Calculated properties

We ran r²SCAN on monoclinic Cr₂FePd₈ (space group C2/m, #12) and found that its enthalpy of formation is -0.14 eV/atom.
When Hf3Ge3S2Se10 (space group Cm) is calculated with SevenNet-l3i5 (machine-learned potential) (remark: doubtful: it includes the strain energy of another functional's geometry), the enthalpy of formation is -0.73 eV/atom.
When free holes in orthorhombic Mg₃Se₂S (space group Immm, #71) is calculated with r2SCAN + SOC, the thermopower S with 1e+18 carriers/cm³ at 600 K is 666 μV/K, the thermopower S with 1e+19 carriers/cm³ at 600 K is 469 μV/K, the thermopower S with 1e+20 carriers/cm³ at 600 K is 277 μV/K and the thermopower S with 1e+21 carriers/cm³ at 600 K is 115 μV/K.
We ran r2SCAN+rVV10 on trigonal MoZnInF₆ (space group P312, #149) and found that its enthalpy of formation is -2.37 eV/atom.
We ran r2SCAN+U on triclinic Mn₃Cr₂Sn(PO₄)₆ (space group P1, #1) and found that its V/N is 12.0 Å³/atom.
When hexagonal HoMn₆Sn₆ (space group P6/mmm, #191) is calculated with r²SCAN (remark: without LO-TO splitting), the top zone-centre optical mode is 252 1/cm.
We ran r²SCAN on monoclinic Ga₂AlPSe₃ (space group Cm, #8) and found that its electron band mass is 0.16 m_0.
We ran r²SCAN on monoclinic RbLiMoO₄ (space group Cc, #9) and found that its B/G ratio is 1.70, its longitudinal acoustic velocity is 3.59 km/s, its shear sound velocity is 2.06 km/s, its Debye velocity is 2.29 km/s, its Debye temperature T_D is 258 K and its minimum lattice thermal conductivity is 0.61 W/m-K.
We ran GGA-PBEsol on CaIr2O6 (space group P-31m) (on the lattice of BaIr2O6) and found that its density of electronic states g(E) within roughly 0.2 eV on either side of the Fermi level is 0.706 states/eV per atom, its spin polarization P close to the Fermi level is 59.86 % and its maximum spin magnetic moment on a single atom is 0.562 μB.
When hexagonal Sr₂Au₃Sn₆ (space group P-62m, #189) is calculated with r²SCAN, the V_zz at the Sr nucleus is -0.20 ×10²¹ V/m², the Sr-site field-gradient asymmetry parameter is 0.00, the size of the Sr NMR quadrupolar coupling C_Q is 1.48 MHz and the highest Sr NQR frequency is 0.247 MHz.
We ran HSE on orthorhombic LaZnAl (space group Imm2, #44) (+2% (001) biaxial strain, out-of-plane dimension fixed) and found that its computed band-gap energy is 0.00 eV.
We ran r²SCAN on monoclinic BaLa₂F₈ (space group C2/m, #12) (remark: without LO-TO splitting) and found that its top zone-centre optical mode is 414 1/cm.